DFT results

When SrSi4O9 [P-6c2] is calculated with DFT-PBEsol, the unit-cell volume (28 atoms) is 335.0 Å³.

We ran DFT-r2SCAN on Na<sub>3</sub>Pu<sub>3</sub>VS<sub>8</sub> [R-3m, no. 166] and found that its cell volume V (hexagonal axes) is 1073 Å³ and its number of atoms in the cell is 45.

We ran DFT-r2SCAN on CaRuInGe2 [Pbcm] and found that its unit cell volume is 434.6 Å³ and its number of atoms in the cell is 20.

When Se<sub>2</sub>S [C2, no. 5] is calculated with r²SCAN+rVV10, the unit cell volume (6 atoms) is 156.4 Å³.

We ran GFN1-xTB (tight binding) on Ge8SnSi [Cm] and found that its volume of the unit cell is 494.1 Å³ and its number of formula units Z is 2.

When BaZnO<sub>2</sub> [P3<sub>1</sub>21, no. 152] is calculated with MACE-MPA-0 (machine-learned potential), the volume of the conventional unit cell is 211.7 Å³, the number of atoms in the cell is 12 and the volume per atom is 17.64 Å³.

We ran MACE-MPA-0 (machine-learned potential) on Hf<sub>2</sub>ZrVO<sub>8</sub> [Pmm2, no. 25] and found that its unit cell volume is 132.6 Å³ and its number of formula units Z is 1.

When ZrTiO<sub>4</sub> [P2/c, no. 13] is calculated with rigid-ion Morse (force field), the unit-cell volume (12 atoms) is 154.1 Å³.